According to r²SCAN, LiHf3AlC4 [R3m] has a resistivity at 300 K of a square wire 8 nm wide in r2SCAN of 85.1 μΩ cm. At the AFQMC level, PbCaF$_6$ [R-3, no. 148] shows a cohesive energy of 4.187 eV/atom. According to r²SCAN, Co$_6$Fe [I4/mmm, no. 139] has a log moment slope with log volume of 0.56 and a hydrostatic bulk modulus of 195 GPa. According to r2SCAN+rVV10, PtTe [R-3m] (at 300 K) has a cubic forces at classical thermal displacements percent of harmonic of 21, a four phonon percent of heat carrying phonons scattering of 7 and a tunnelling percent of conductivity of 1.